Calculated properties

[HSEsol] Cu4TiS4 [I-42m]: cell volume V (18 atoms) = 317.0 Å³
[r²SCAN] Zr10Al9C16 [P63mc]: cell volume V = 861.0 Å³, number of formula units Z = 2
[GGA-PBEsol] ST12 carbon: conventional cell volume = 66.66 Å³, number of atoms in the cell = 12
[MACE-MPA-0 (machine-learned potential)] tetragonal ZrZn₂In [P4/mmm]: cell volume = 73.78 Å³, number of atoms in the cell = 4, volume per atom = 18.45 Å³
[MACE-MPA-0 (machine-learned potential)] hexagonal MgYTl [P6̄2m]: unit cell volume = 232.3 Å³, number of formula units Z = 3
[PET-OMAD-S (machine-learned potential)] orthorhombic ordered Cd₀.₂₅Hg₀.₇₅S [Pmm2]: unit-cell volume = 201.4 Å³, number of atoms in the cell = 8
[rVV10] monoclinic tin monophosphide (SnP) [C2/m]: cell volume = 640.1 Å³, number of formula units Z = 12
[SOGGA] trigonal MgPdInSn [P3m1]: cell volume V = 89.03 Å³, number of formula units Z = 1
[r²SCAN] W3Mo [Pm-3m]: unit-cell volume = 64.46 Å³, number of atoms in the cell = 4
[vdW-DF3-opt2] HfAu [P4/nmm]: volume of the unit cell (4 atoms) = 76.44 Å³
[GGA-PBEsol] monoclinic ordered In₀.₂₅Al₀.₅Ga₀.₂₅As₀.₅Sb₀.₅ [Cm]: unit cell volume = 433.1 Å³, number of atoms in the cell = 16
[MACE-MPA-0 (machine-learned potential)] cubic stannic oxide (SnO₂) [Fd3̄m]: cell volume V (48 atoms) = 738.2 Å³
[r²SCAN] Rb2CdPb [Cmcm]: unit cell volume = 689.4 Å³, number of formula units Z = 4
[r²SCAN] orthorhombic Li₄RuGe [Immm]: unit-cell volume (Z = 2) = 165.1 Å³
[r²SCAN+rVV10] triclinic SnAsI₅ [P1̄]: unit cell volume (14 atoms) = 544.9 Å³
[r²SCAN] orthorhombic Ta₂PdSi₂ [Immm]: unit cell volume (Z = 2) = 150.0 Å³